Calculated properties

Calculations on CaNaAs (P4/nmm, no. 129) with r2SCAN+rVV10 yield a unit-cell volume (6 atoms) of 177.7 Å³. With r2SCAN, we obtain for Hg$_8$Se$_5$Te$_3$ (P3m1, no. 156) a unit-cell volume of 508.3 Å³ and a number of atoms in the cell of 16. Calculations on CuLaBaBO$_5$ (P4bm, no. 100) with PBEsol yield a unit-cell volume of 228.3 Å³ and a number of formula units Z of 2. Calculations on SnSiF$_6$ (C2/c, no. 15) with r2SCAN yield a unit-cell volume of 408.6 Å³ and a number of formula units Z of 4. Calculations on NbTaSbO$_7$F (Amm2, no. 38) with SCAN+rVV10 yield a unit-cell volume (22 atoms) of 261.7 Å³. Calculations on BiSi2O4 (P-1) with r2SCAN+rVV10 yield a unit-cell volume of 990.6 Å³ and a number of formula units Z of 8. With PET-OMat-S (machine-learned potential), we obtain for MnTe$_2$ (Fd-3m, no. 227) a unit-cell volume of 1307 Å³ and a number of formula units Z of 16. With LDA, we obtain for Sn$_3$F$_8$ (P2$_1$/c, no. 14) a unit-cell volume (22 atoms) of 308.8 Å³. Calculations on MnRhIrSi (F-43m) with PET-OMat-S (machine-learned potential) yield a unit-cell volume (Z = 4) of 215.6 Å³. With r2SCAN, we obtain for Ni6Cu2N (Fm-3m) a unit-cell volume of 368.6 Å³, a number of formula units Z of 4 and a volume per atom of 10.24 Å³. Calculations on AgInTe (P4/nmm) with r2SCAN yield a unit-cell volume of 173.6 Å³ and a number of formula units Z of 2. Calculations on Cu$_2$Lu (I4/mmm, no. 139) with r2SCAN yield a unit-cell volume of 98.04 Å³ and a number of atoms in the cell of 6. Calculations on NaAsSe$_2$ (R-3m, no. 166) with r2SCAN yield a unit-cell volume (hexagonal axes, 12 atoms) of 275.4 Å³ and a volume per atom of 22.95 Å³. Calculations on D023 ZrAl3 (I4/mmm) with r2SCAN yield a unit-cell volume of 275.7 Å³ and a number of atoms in the cell of 16. Calculations on GaIn$_3$Sb$_2$As$_2$ (Pmm2, no. 25) with PBEsol yield a unit-cell volume of 239.2 Å³ and a number of formula units Z of 1. With HSEsol, we obtain for BiMgCs (P4/nmm, no. 129) a unit-cell volume (6 atoms) of 223.3 Å³. With r2SCAN+U, we obtain for Ba2CrUO6 (Fm-3m) a unit-cell volume (40 atoms) of 576.8 Å³ and a volume per atom of 14.42 Å³. With HSE06+D3, we obtain for cubic SrCl$_2$ a unit-cell volume of 328.8 Å³ and a number of atoms in the cell of 12. Calculations on Zn5CdS2Se4 (R3) with Stillinger-Weber (force field) yield a unit-cell volume (hexagonal axes) of 812.3 Å³, a number of atoms in the cell of 36 and a volume per atom of 22.56 Å³. With PET-OMat-S+D3(BJ) (machine-learned potential), we obtain for InTeI (P-1, no. 2) a unit-cell volume of 228.2 Å³, a number of atoms in the cell of 6 and a volume per atom of 38.03 Å³. With BEEF-vdW, we obtain for ZnRu$_3$Hf$_8$ (P4/mmm, no. 123) a unit-cell volume of 228.5 Å³, a number of atoms in the cell of 12 and a volume per atom of 19.04 Å³. With rVV10, we obtain for Ge2Ga2Te5 (P-3m1) a unit-cell volume (Z = 1) of 257.0 Å³. Calculations on In$_2$NBr (R3m, no. 160) with PBE+D3(BJ) yield a unit-cell volume (hexagonal axes, 12 atoms) of 285.1 Å³. With PBEsol, we obtain for POF (P41212) a unit-cell volume of 177.7 Å³ and a number of atoms in the cell of 12. Calculations on Li6Sr2PbO6 (R-3) with PBEsol yield a unit-cell volume (hexagonal axes, 45 atoms) of 535.1 Å³. With r2SCAN+rVV10, we obtain for NaZn(CO$_3$)(OH) (Pc, no. 7) a unit-cell volume of 164.5 Å³ and a number of formula units Z of 2. With HSEsol, we obtain for Hf3Ni3Sb4 (I-43d) a unit-cell volume (40 atoms) of 715.2 Å³. Calculations on AuMn$_2$Se$_4$ (C2/m, no. 12) with r2SCAN yield a unit-cell volume of 339.9 Å³ and a number of formula units Z of 2. With r2SCAN, we obtain for TlBiAs$_2$O$_8$ (I-4, no. 82) a unit-cell volume (24 atoms) of 292.8 Å³. With LDA, we obtain for Mg2BrI3 (Pm) a unit-cell volume of 183.3 Å³, a number of formula units Z of 1 and a volume per atom of 30.55 Å³. Calculations on Ti$_2$Na$_2$O$_5$ (C2/m, no. 12) with PBEsol yield a unit-cell volume of 243.0 Å³, a number of atoms in the cell of 18 and a volume per atom of 13.50 Å³. With r2SCAN, we obtain for In$_3$CuP$_2$S$_2$ (P-4m2, no. 115) a unit-cell volume of 187.4 Å³ and a number of formula units Z of 1.